DFT results

compound	space group	method	result
Ba3AsN	P63/mmc	r2SCAN+rVV10	minimum barium–nitrogen bond distance d$_{min}$ 2.64 Å; minimum barium–arsenic bond distance d$_{min}$ 3.63 Å
C14H10O2	P-1	r2SCAN+rVV10	minimum carbon–hydrogen bond distance d$_{min}$ 1.08 Å; minimum carbon–oxygen bond distance d$_{min}$ 1.21 Å; shortest C–C bond length 1.38 Å
Hf$_{3}$IrGa$_{3}$	Cmcm	DFT-r2SCAN	shortest Ga–Ga bond length 2.43 Å; minimum iridium–gallium bond distance d$_{min}$ 2.49 Å; minimum hafnium–gallium bond distance d$_{min}$ 2.69 Å
Ni5Pt	Cm	DFT-r2SCAN	shortest Ni–Ni bond length 2.39 Å; minimum nickel–platinum bond distance d$_{min}$ 2.55 Å
C10H10N2NaO4ReS2	P-1	r2SCAN+rVV10	minimum oxygen–hydrogen bond distance d$_{min}$ 0.97 Å; minimum carbon–hydrogen bond distance d$_{min}$ 1.08 Å; minimum carbon–oxygen bond distance d$_{min}$ 1.23 Å; minimum carbon–nitrogen bond distance d$_{min}$ 1.36 Å; shortest C–C bond length 1.39 Å; minimum rhenium–oxygen bond distance d$_{min}$ 1.70 Å
YPdPt$_{4}$	F-43m	DFT-r2SCAN	shortest Pt–Pt bond length 2.64 Å; minimum palladium–platinum bond distance d$_{min}$ 3.10 Å; minimum yttrium–platinum bond distance d$_{min}$ 3.10 Å
Sc$_{8}$Cu$_{2}$Al	C2/m	DFT-r2SCAN	shortest Cu–Cu bond length 2.68 Å; minimum scandium–copper bond distance d$_{min}$ 2.70 Å; minimum scandium–aluminum bond distance d$_{min}$ 2.89 Å
Sr$_{2}$PtO$_{4}$	I4$_{1}$/acd	DFT-r2SCAN	minimum platinum–oxygen bond distance d$_{min}$ 2.01 Å; minimum strontium–oxygen bond distance d$_{min}$ 2.43 Å
ZnN2F2	P-3m1	r2SCAN+rVV10	shortest N–N bond length 1.09 Å; minimum zinc–fluorine bond distance d$_{min}$ 2.05 Å
U$_{3}$Co$_{7}$B$_{2}$	P6$_{3}$/mmc	DFT-r2SCAN	minimum cobalt–boron bond distance d$_{min}$ 2.00 Å; shortest Co–Co bond length 2.45 Å; minimum uranium–cobalt bond distance d$_{min}$ 2.85 Å
CaV$_{2}$Al$_{20}$	Fd-3m	DFT-r2SCAN	minimum vanadium–aluminum bond distance d$_{min}$ 2.56 Å; shortest Al–Al bond length 2.68 Å; minimum calcium–aluminum bond distance d$_{min}$ 3.12 Å
PbLaAgTe$_{3}$	P2$_{1}$/m	r2SCAN+rVV10	shortest Ag–Ag bond length 2.87 Å; minimum silver–tellurium bond distance d$_{min}$ 2.88 Å; minimum lead–tellurium bond distance d$_{min}$ 3.13 Å; minimum lanthanum–tellurium bond distance d$_{min}$ 3.27 Å
Mg$_{6}$Pd$_{5}$In	Immm	DFT-r2SCAN	minimum magnesium–palladium bond distance d$_{min}$ 2.69 Å; minimum magnesium–indium bond distance d$_{min}$ 2.88 Å
K2Cu(SeO3)2	C2/m	DFT-r2SCAN	minimum selenium–oxygen bond distance d$_{min}$ 1.67 Å; minimum copper–oxygen bond distance d$_{min}$ 1.98 Å; minimum potassium–oxygen bond distance d$_{min}$ 2.71 Å
MgNi$_{7}$As$_{2}$	I4/mmm	DFT-r2SCAN	minimum nickel–arsenic bond distance d$_{min}$ 2.30 Å; minimum magnesium–nickel bond distance d$_{min}$ 2.58 Å; shortest Ni–Ni bond length 2.58 Å
VMoO$_{5}$	P-1	r2SCAN+U	minimum vanadium–oxygen bond distance d$_{min}$ 1.66 Å; minimum molybdenum–oxygen bond distance d$_{min}$ 1.75 Å